First-principles data

| crystal | space group | functional | result |
|---|---|---|---|
| TaNb3 | Fm-3m, #225 | DFT (PBE) | cell volume V 290.1 Å³; number of formula units Z 4; volume per atom 18.13 Å³ |
| 1T-TaSe2 | P-3m1 | DFT (r2SCAN) | cell volume V 69.72 Å³; number of formula units Z 1 |
| GeSi2N4 | R-3, #148 | DFT (r2SCAN) | cell volume V (hexagonal axes, 126 atoms) 1386 Å³ |
| CsTlHfO3 | Cmcm | DFT (r2SCAN) | cell volume V (Z = 4) 531.1 Å³ |